DFT results

With r²SCAN, we obtain for Sn3Pb2Si3 (space group P3m1) a unit cell volume of 244.2 Å³ and a number of formula units Z of 1.

Calculations on Li3Ni2VO6 (space group C2/m) with PBE+U yield a unit cell volume (Z = 2) of 218.4 Å³.

With r²SCAN, we obtain for Ti3Ni4P4 (space group Pm) a unit cell volume (Z = 1) of 143.9 Å³.

With PET-OMAD-S (machine-learned potential), we obtain for K3TaO8 (space group I-42m) a unit cell volume (24 atoms) of 359.3 Å³.

Calculations on Li2FeO3 (space group C2/m) with HSE yield a unit cell volume of 205.0 Å³ and a number of atoms in the cell of 24.

Calculations on Ti2Co2GeSi (space group Pmn21) with SevenNet-0 (machine-learned potential) yield a unit cell volume of 160.9 Å³ and a number of formula units Z of 2.

Calculations on Sn2Si2CGe3 (space group Pmm2) with GGA-PBEsol yield a unit cell volume (Z = 1) of 168.8 Å³ and a volume per atom of 21.10 Å³.

With HSE, we obtain for LiGaTi2N4 (space group I-4) a unit cell volume of 186.9 Å³, a number of atoms in the cell of 16 and a volume per atom of 11.68 Å³.

Calculations on SrRhAs (space group P213) with r²SCAN yield a unit cell volume of 278.2 Å³, a number of formula units Z of 4 and a volume per atom of 23.18 Å³.

With GGA-PBE, we obtain for SrAl2Ga2 (space group P-3m1) a unit cell volume of 123.9 Å³ and a number of formula units Z of 1.

Calculations on In3Sr (space group P63/mmc) with PET-OMAD-S (machine-learned potential) yield a unit cell volume (Z = 2) of 220.0 Å³.

Calculations on Ti3NbRu3Co (space group P4mm) with CHGNet 0.3.0 (machine-learned potential) yield a unit cell volume of 117.5 Å³ and a number of atoms in the cell of 8.